DFT results

At the r2SCAN level, La₂Ce₃YN₆ (C2/m) shows a La 5d orbital occupancy per atom of 1.5, a barycentre of the filled part of the La 5d band referenced to the Fermi energy of -2.62 eV, a La 4f orbital occupancy per atom of 0.2, a barycentre of the filled part of the La 4f band referenced to the Fermi energy of -2.41 eV, a Ce 5d orbital occupancy per atom of 1.6 and a barycentre of the filled part of the Ce 5d band referenced to the Fermi energy of -2.85 eV.